DFT results

formula	space group	functional	remark	average electron effective mass [m₀]
ZrSn2S5Se	P3m1	DFT (LDA)	-	0.57
C₁₀H₂₄BrN₂NaO₅	C2, no. 5	r2SCAN+rVV10	-	5.70
NaGdTi₂O₆	Pmn2₁, no. 31	DFT-r2SCAN	-	1.20
Cs2PaUSe6	Fm-3m	r2SCAN+rVV10	-	2.50
AlNO₄	P2₁, no. 4	MGGAC	-	0.55
SmYNBr₃	C2/m, no. 12	r2SCAN+rVV10	-	1.40
C11H24Cl6In2Te2	P-1	PBEsol+D3(BJ)	-	1.70
BaGa₂PbO₆	R-3, no. 148	DFT-r2SCAN	-	0.40
BiTeO4	Cc	DFT-r2SCAN	-	0.94
YSc2InN4	P4mm	vdW-DF2	-	0.30
SrMgO2	Pnma	DFT-r2SCAN	-	0.39
Ca₂MgTe₃	Immm, no. 71	DFT (LDA)	doubtful	0.33
K2SiS3	P-1	r2SCAN+rVV10	-	1.00
SrMoF₆	C2/m, no. 12	r2SCAN+U	-	6.70
KTlTcCl6	P-31c	r2SCAN+rVV10	-	14.00
FeAt₂	Ibam, no. 72	r2SCAN+rVV10	-	5.60